Calculated properties

SrCoAgP (P4/nmm) by r2SCAN → mean Bader charge (Sr) 1.36 e, mean Bader charge (Co) 0.10 e, mean Bader charge (Ag) -0.47 e, mean Bader charge (P) -0.99 e
SrAgTe2S4 (I-42m) by r2SCAN → permittivity at 633 nm (ε1) -5.5, permittivity at 633 nm (ε2) 10
BaNi2S4 (P21/m), at 600 K by r2SCAN → lattice thermal conductivity within one 100 nm grain (a) 2.0 W/(m K), lattice thermal conductivity within one 100 nm grain (b) 2.7 W/(m K), lattice thermal conductivity within one 100 nm grain (c) 1.2 W/(m K)
NaScGeS4 (C2/m) by HSE06 → calculated band gap 2.85 eV
TiAl3/GaN (0001) interface by r2SCAN → interface energy -0.94 J/m²
MnFeSi2 (Fm-3m), substitutional Re on the Mn site (ReMn), 1 out of 8 by r2SCAN → substitution energy 0.66 eV
Mg4NbPN6 (Cm) by optPBE-vdW → formation energy -1.10 eV per atom
gallium sesquisulfide (Imm2) by r2SCAN → nearest neighbours (Ga–S) 2.20 Å
TiCrMn2 (P4/mmm) by r2SCAN → electrons per atom (filled shells, Ti 3d) 3.0, band centre from the Fermi level (filled shells, Ti 3d) -1.71 eV, electrons per atom (filled shells, Cr 3d) 5.0, band centre from the Fermi level (filled shells, Cr 3d) -2.71 eV, electrons per atom (filled shells, Mn 3d) 5.7, band centre from the Fermi level (filled shells, Mn 3d) -2.77 eV
Ba2TaSnO6 (P4/mmm), uniaxial [110] strain of -1.5% by HISS → calculated band gap 0.00 eV
rhombohedral AgBiSe2 (R-3m) by r2SCAN → energy above hull 0.0 meV/atom, cohesive energy 2.87 eV/atom, density 7.93 g/cm³, formation energy with spin-orbit coupling -0.258 eV/atom; vs experimental value: AgBiSe2 (P-3m1): density = 7.95 g/cm³ (300 K, X-ray density), formation enthalpy = -94.1 kJ/mol (298 K, EMF)
RbTl3Br6 (P21/c) by r2SCAN+rVV10 shifted to the HSE06 gap → refractive index at 589 nm (at 12° from a) 2.18, refractive index at 589 nm (at 18° from c) 2.26, refractive index at 589 nm (along b) 2.42
Mg2SnBi (P1) by r2SCAN+rVV10 → permittivity at 633 nm (ε1) 12, permittivity at 633 nm (ε2) 20
Ba2Y(BO3)2Cl (P21/m) by HSE06 → electronic permittivity 3.01, refractive index 1.74, birefringence 0.086, reflectance below the gap 0.072, electronic polarisability 18.4 Å³ per formula unit
α-aluminium oxide (R-3c), N–vacancy defect pair (NO–VO) by r2SCAN → lowest energy found relative to the nearest pair (charge +1, 3.79 Å apart) 0.54 eV, lowest energy found relative to the nearest pair (charge +1, 3.96 Å apart) 0.84 eV, lowest energy found relative to the nearest pair (charge +1, 4.34 Å apart) 0.74 eV
FrLiHgTeSe (C2221) by vdW-DF-cx (remark: doubtful: it includes the strain energy of another functional's geometry) → formation energy -0.82 eV per atom
titanium mononitride (P-6m2) by r2SCAN (remark: without LO-TO splitting) → highest zone-center phonon 484 cm⁻¹
Gd3InO6 (R-3) by r2SCAN → shear modulus 55 GPa, Young's modulus 147 GPa
magnesium boronitride (P4/mmm), conduction-band electrons by r2SCAN+SOC (remark: The undoped crystal's own electrons and holes change the coefficient by 10 μV/K or more up to 10¹⁸ per cm³ at 600 K and up to 10¹⁹ at 900 K, and the second set's often at heavier doping and lower temperature too. Those values hang on the gap, and on giving electrons and holes the same relaxation time. r2SCAN usually makes a gap too narrow. HSE06 gives these bands a gap of 1.26 eV) → Seebeck coefficient at 900 K (doping 1e+18 per cm³) -160 μV/K, Seebeck coefficient at 900 K (doping 1e+19 per cm³) -272 μV/K, Seebeck coefficient at 900 K (doping 1e+20 per cm³) -134 μV/K
Mg2AlNbO6 (R3), gap: HSE06, wavelength: 589, thickness: 500 by an independent-particle absorption spectrum (r2SCAN, shifted to HSE06's gap) → calculated height of the onset of absorption above the band gap 0.02 eV, refractive index at 589 nm 1.96, birefringence at 589 nm 0.091
PbPr2Se4 (I-42d) by r2SCAN+rVV10 → volume 26.5 Å³ per atom
TiPd2Au2 (C2/m) by r2SCAN → plasma frequency 3.93 eV, rms Fermi velocity 4.25 ×10⁵ m/s, resistivity times mean free path 14.1 ×10⁻¹⁶ Ω m², lowest plasma frequency 3.70 eV, highest plasma frequency 4.28 eV, resistivity times mean free path along best axis 11.1 ×10⁻¹⁶ Ω m²
Pr10C4Br15 (P-1) by r2SCAN+rVV10 → elastic constant (C44) 28.2 GPa, elastic constant (C55) 10.8 GPa, elastic constant (C66) 14.0 GPa, elastic constant (C14) -3.9 GPa, elastic constant (C15) -1.9 GPa, elastic constant (C16) 3.0 GPa
LaY2Se3 (Immm) by r2SCAN+rVV10 → interband ε2 (3 eV) 1.6, interband ε2 (5 eV) 6.5